First-principles data

Formula, Space group, Method, Result
Tl₃Ac₂SbTe₆, C2/m, r2SCAN+rVV10, "electrons per atom (filled shells, Sb 5s) 1.9; band centre from the valence band top (filled shells, Sb 5s) -8.68 eV; electrons per atom (filled shells, Sb 5p) 2.6; electrons per atom (filled shells, Te 5s) 1.7; band centre from the valence band top (filled shells, Te 5s) -10.54 eV; electrons per atom (filled shells, Te 5p) 4.4"
FeTiTe₃, P2₁/m, r2SCAN+rVV10, "electrons per atom (filled shells, Fe 3d) 6.6; band centre from the valence band top (filled shells, Fe 3d) -3.35 eV; electrons per atom (filled shells, Ti 3d) 2.8; band centre from the valence band top (filled shells, Ti 3d) -2.13 eV; electrons per atom (filled shells, Te 5s) 1.9; band centre from the valence band top (filled shells, Te 5s) -11.31 eV"
Mn₂AtCl₃, P3̄m1, r2SCAN+U+rVV10, "electrons per atom (filled shells, Mn 3d) 5.2; band centre from the valence band top (filled shells, Mn 3d) -3.73 eV; electrons per atom (filled shells, At 6p) 5.4; band centre from the valence band top (filled shells, At 6p) -1.47 eV; electrons per atom (filled shells, Cl 3p) 5.6; band centre from the valence band top (filled shells, Cl 3p) -3.49 eV"
Pd6B, C2/c, r²SCAN, "electrons per atom (filled shells, Pd 4d) 9.3; band centre from the Fermi level (filled shells, Pd 4d) -2.49 eV; electrons per atom (filled shells, B 2p) 2.2; band centre from the Fermi level (filled shells, B 2p) -4.96 eV"